Simulation summary

1. La3RuAl3Ge2 (space group P-62m): r²SCAN L* 77, a* (CIELAB colour) -1, yellowness (b*) -2, CIE 1976 a,b chroma 3
2. WAl5 (space group R32): LDA (VWN) density of states within about 0.2 eV of the Fermi energy 0.264 states/eV per atom